First-principles data

PBEsol+DMFT gives CoIn2Sc3 (P4/mmm) (-1.2% biaxial strain in the (110) plane) a Sommerfeld constant of 15.396 mJ/(mol K²).